First-principles data

Crystal  Symmetry  Functional  Result
PtNiAl2  I-4m2  vdW-DF  volume of the conventional unit cell 113.0 Å³; number of formula units Z 2
Y2O2Te  I4/mmm  SevenNet-0 (machine-learned potential)  volume of the conventional unit cell (10 atoms) 197.4 Å³